First-principles data

PBE+D3 predicts that AgAl (space group P2/m, no. 10) has a N(E) within ~0.2 eV of EF of 0.329 states/eV per atom.
the RPA on formation and cohesion (on PBEsol's orbitals) predicts that Cs2SiF6 (space group Fm-3m, no. 225) has a ΔEf^RPA of -3.34 eV/atom and a RPA cohesive energy of 4.37 eV/atom. In experiments on it, the formation enthalpy is -2801 kJ/mol (298 K).
DFT (PBE) predicts that KLiPtSe3 (space group C2/m, no. 12) has a mass density of 4.85 g/cm3, a formation energy ΔEcp relative to the most competing phases of 59 meV/atom and a cohesive energy of 3.41 eV/atom.
r2SCAN meta-GGA gives beta-BiI a r2SCAN-calculated ε_inf of 8.96.
DFT (PBEsol) predicts that Cd2TeSe (space group P-4m2, no. 115) has a Voigt–Reuss–Hill shear modulus of 14.60 GPa, a modulus of elasticity (Hill average) of 39.66 GPa, a Γ-point frequency of the computational cell's topmost phonon branch of 173.3 cm-1, an alloy formation enthalpy from the F-43m parent compounds CdTe and CdSe of 13.54 meV/atom, a polycrystalline Poisson's ratio ν (Hill average) of 0.358 and a longitudinal wave velocity of the polycrystalline aggregate of 3.388 km/s.
HSE (33% exact exchange) with PBEsol spin-orbit shift predicts that GaAs with an AlAs content of 35% and beryllium doping of 10^19 cm⁻³, for a growth temperature of 875 °C and an anion share of 0.6 has a thermal ionisation energy of the acceptor of 0.0349 eV.
r2SCAN meta-GGA predicts that AuSbTe (space group C2/m) has a net magnetic moment μ of 0.00 μB per atom.
r2SCAN+rVV10 gives Tl2AuNbO4 (space group P4/mmm, no. 123) a theoretical band gap Eg of 1.06 eV.
r2SCAN meta-GGA gives Rb2Li2SiO4 (space group P-1, no. 2) a mass density of 3.60 g/cm3, a formation energy ΔEcp relative to the most competing phases of -18 meV/atom and a cohesive energy of 4.69 eV/atom.
DFT-LDA gives K4CdAs2 (space group R-3m, no. 166) a theoretical band gap Eg of 0.51 eV.
r2SCAN meta-GGA gives cubic ZrC an e-ph coupling constant of 0.192 and a mean free path le of conduction electrons at 300 K of 21.09 nm.
r2SCAN meta-GGA gives AgCuAl2 (space group P-6m2, no. 187) a N(E) within ~0.2 eV of EF of 0.227 states/eV per atom and an average Fermi velocity of 8.916 10⁵ m/s.